{"compound": "C₁₁H₉ClN₂", "space_group": "P1̄, No. 2", "method": "r2SCAN+rVV10", "effective hole mass along a direction 18 degrees from the crystallographic b axis [mₑ]": 2.6, "hole mass 17° off the a-axis [mₑ]": 3.2}